{"compound": "ScInAl2O6", "space_group": "R3, rhombohedral", "method": "MACE-MPA-0 (machine-learned potential)", "volume of the unit cell (hexagonal axes) [Å³]": 316.4, "number of formula units Z": 3}